Simulation summary

With DFT-HSE06, we obtain for Pr3WO6(BO3) [P63] (remark: 4f levels left out) a theoretical band gap of 4.89 eV. Calculations on AuH3SBr3 [Pc] with r²SCAN+rVV10 yield a theoretical band gap of 0.00 eV. With DFT-HSE06, we obtain for cubic MgHg<sub>3</sub>Te<sub>4</sub> [#215] a theoretical band gap of 0.77 eV. Calculations on tetragonal Y<sub>5</sub>In [#123] with HISS yield a theoretical band gap of 0.00 eV.